Simulation summary

A random solid solution of LuxTb1−xVO4 (x = 0.75) (I41/amd, #141) was studied in HSE (remark: 4f levels left out), where its calculated band gap Eg equals 4.48 eV. Within r²SCAN, Ga2Ta3Hf (Fmm2, #42) is found to have a bare Drude plasma energy of 3.67 eV, a smallest eigenvalue of the unscreened plasma frequency tensor of 2.82 eV, a lowest plasmon energy of 19.11 eV, a solar absorptance αs (opaque) of 45 %, a VLT (10 nm film) of 22 % and a width of the energy range where the principal components of Re ε differ in sign of 0.00 eV. Within r²SCAN, the (1 1 -1) Ca2O2F2 surface (C2/m, #12) (top layer F, then O) is found to have an occupied surface-state energy referenced to the valence band top of 0.32 eV and a direction-averaged surface stress (tensile positive) of 1.7 N/m. Within r²SCAN, the (5 0 -1) GaCo2Fe8 surface (C2/m, #12) is found to have a surface energy σ of 2.47 J/m^2. Within r²SCAN, SmRh2B2C (I4/mmm) is found to have a NN B–C separation of 1.50 Å, a NN Rh–B separation of 2.19 Å and a NN Sm–C separation of 2.70 Å. FeBe2F6 (C2/c, #15) was studied in r²SCAN+U, where its magnetization equals 0.45 T. Within HSE, the (100) surface of C4H16I4N2O2Pb (P21/c) (ending in OH over H, H and H, from the bulk band edges) is found to have a surface ionization energy of 5.87 eV. Within r²SCAN + spin-orbit coupling, beta′-Mg9Si5 (remark: The undoped crystal's own electrons and holes change the coefficient by 10 μV/K or more up to 10¹⁹ per cm³ at 300 K, up to 10¹⁹ at 600 K and up to 10²⁰ at 900 K, and the second set's often at heavier doping and lower temperature too. Those values, of which some even have their sign reversed, hang on the gap, and on giving electrons and holes the same relaxation time. r2SCAN usually makes a gap too narrow. HSE06 gives these bands a gap of 0.17 eV) is found to have an intrinsic thermopower at 600 K with a scattering rate proportional to the density of states of 26 μV K⁻¹ and an intrinsic thermopower at 900 K with a scattering rate proportional to the density of states of 24 μV K⁻¹. Within r²SCAN shifted to the HSE06 gap + spin-orbit coupling, AgBaPoF (P4/nmm, #129) is found to have a refractive index perpendicular to the c axis at 589 nm of 3.09 and a nc(589 nm) of 2.94. Within r²SCAN+rVV10, MoO2F (P4/mmm, #123) is found to have a density ρ of 4.27 g/cm3, an energy above the lowest-energy combination of other phases of 104 meV atom⁻¹, a cohesive energy (E_coh) of 5.41 eV/atom and a total density of states (TDOS) at EF of 0.17 per eV per atom. In2FeCuO5 (P-6m2, #187) was studied in r²SCAN+U, where its magnetization allowing for noncollinear spins equals 0.00 T and its net magnetisation per magnetic atom with non-collinear spins allowed equals 0.00 μ_B. VAg3Te4 (P-43m, #215) was studied in r²SCAN+rVV10 and r²SCAN, where its largest thickness-shear coupling k² equals 5.8 %, its max. e31,f (clamped film) equals 0.27 C m⁻² and its largest piezoelectric energy harvesting (PEH) figure of merit equals 0.84 GPa. NiCoW8 (P4/n, #85) (superlattice period 2 + 2) was studied in GGA-PBEsol, where its heat of formation equals 0.21 eV/atom. GaRu3Y2 (P63/mmc, #194) was studied in r²SCAN, where its mean atoms-in-molecules (AIM) charge on Y equals 1.56 e, its mean atoms-in-molecules (AIM) charge on Ru equals -0.97 e and its mean atoms-in-molecules (AIM) charge on Ga equals -0.20 e. Within r²SCAN+U, Fe2Cs4O5 (C2/c, #15) is found to have a 5p orbital population per Cs atom (occupied states) of 5.9, a cesium 5p band centre (filled states only, valence band top at zero) of -8.04 eV, a 3d orbital population per Fe atom (occupied states) of 5.8, an iron 3d band centre (filled states only, valence band top at zero) of -4.68 eV, a 2p orbital population per O atom (occupied states) of 5.3 and an oxygen 2p band centre (filled states only, valence band top at zero) of -1.73 eV. NiIrScGe2 (I-4m2, #119) was studied in SevenNet-0 (machine-learned potential), where its heat of formation equals -0.63 eV/atom.